Hg2TeI2 (space group P212121); HSE06; theoretical smallest valence-to-conduction band separation at the same k-point: 2.31 eV